CeNi in Pm-3m by DFT (r2SCAN) → electronic DOS in a window of about ±0.2 eV centered on the Fermi energy 2.309 states/eV per atom, average vF 1.961 10⁵ m/s, GH 6.92 GPa, Young's modulus (Voigt–Reuss–Hill average) 20.21 GPa, total energy with respect to the Cmcm structure 100.4 meV per atom, Poisson's ratio from the Hill-averaged bulk and shear moduli 0.461
HfGeO4 in I41/a by hybrid DFT (HSE06) → calculated minimum direct band gap 6.36 eV, calculated SOC-corrected band gap 6.20 eV, calculated direct band gap with SOC 6.35 eV
RbNa2BO3 in Pmmn, F on O's site, site 2b at 0.25 0.75 0.96 by r2SCAN with HSE06 band edges → zero-phonon transition energy for hole capture by the q = 0 defect 4.00 eV, reorganisation energy λ for hole capture by a centre of charge 0 2.83 eV, mean phonon energy Eph for capture of a hole by the 0 charge state 75 meV, lower-bound Huang-Rhys factor for capture of a hole by the defect with charge 0 37.7, classical barrier height Eb for nonradiative h⁺ capture at q = 0 0.12 eV, emission peak energy for radiative hole capture in charge state 0 1.17 eV
rhombohedral CsBrF2 in #166 by vdW-DF-cx → volume per atom 22.9 A^3/atom
amorphous Ti0.85Zr0.15Ox by r2SCAN+rVV10 (remark: a learned potential made the glass) → harmonic heat capacity at 500 K 0.761 J/(g K), harmonic heat capacity at 600 K 0.790 J/(g K)
a-SiC0.087 (mass density 2.266 g cm⁻³) by r2SCAN with HSE06's shift (remark: a learned potential made the glass; this method failed a lab check: refractive index) → optical constant n at 633 nm 4.156
SbGa3Se4Te2 in Cm by DFT (LDA) → volume per atom 27.5 A^3/atom
triclinic C10H21Cl2N3OPt in #2 by r2SCAN+rVV10 → electron effective mass along a direction 14° from [110] 3.4 mₑ, electron effective mass along a direction 8° from [1−10] 13 mₑ